DFT results

Task: estimate the r2SCAN+rVV10 result for Er2 Hf1 K2 Se6 in C2/m.
Answer: energy separation ΔE to the next valence band 0.01 eV

Task: estimate the r2SCAN+rVV10 result for Cl2 Fr1 I1 in R3̄m.
Answer: energy separation ΔE to the next valence band 0.12 eV

Task: estimate the r2SCAN+rVV10 result for C₂₄H₂₀BrNO₃ in P1.
Answer: energy separation ΔE to the next valence band 0.00 eV

Task: estimate the r²SCAN result for Ba3 Ce1 N6 Th2 in C2/m.
Answer: energy separation ΔE to the next valence band 0.18 eV

Task: estimate the r²SCAN result for Ni2 S3 Tl1 in P3̄m1.
Answer: energy separation ΔE to the next valence band 0.35 eV

Q: What does r²SCAN give for Ba1 Ge1 K2 O4 in I4̄?
A: The energy separation ΔE to the next valence band is 0.00 eV.

Q: What does r2SCAN+rVV10 give for K3 Lu1 P2 in Ibam?
A: The energy separation ΔE to the next valence band is 0.32 eV.

Task: estimate the r2SCAN+rVV10 result for Ag2 Bi1 Rb4 Sb1 in Amm2.
Answer: energy separation ΔE to the next valence band 0.05 eV

Task: estimate the r²SCAN result for Bi2 Na3 O6 Sc1 in C2/m.
Answer: energy separation ΔE to the next valence band 0.85 eV

Task: estimate the r2SCAN+rVV10 result for As9 Ba11 In1 in Iba2.
Answer: energy separation ΔE to the next valence band 0.12 eV

Q: What does r²SCAN give for H6 K2 N3 Na1 in P4₂/m?
A: The energy separation ΔE to the next valence band is 0.00 eV.

Task: estimate the r²SCAN result for Ag1 Li1 O2 in P4₂/mmc.
Answer: energy separation ΔE to the next valence band 0.54 eV